r²SCAN+U, scaled to measurement run on LiNbO3-type TaLiO₃, ion: Mn4+ finished: r2SCAN+U photon energy of the ²E_g → ⁴A_2g line of tetravalent manganese = 1.84 eV